Calculated properties

Formula  Symmetry  Theory  Result
Ag5Ru2La4  P2/m  r²SCAN  enthalpy of formation -0.22 eV per atom
P-3m1 BaMg2P2(0001) on F-43m AlSb(111)B  -  r2SCAN+rVV10 with HSE06 band edges  valence band step from AlSb to BaMg2P2 -0.06 eV; conduction band step from AlSb to BaMg2P2 0.14 eV
AgGa2Al  R3m  r²SCAN  volume 16.9 Å³/atom
Bi4Ta2O11  P-1  r²SCAN  elastic tensor component C11 165 GPa; elastic tensor component C12 57.7 GPa; elastic tensor component C13 47.2 GPa; elastic tensor component C22 266 GPa; elastic tensor component C23 52.6 GPa; elastic tensor component C33 125 GPa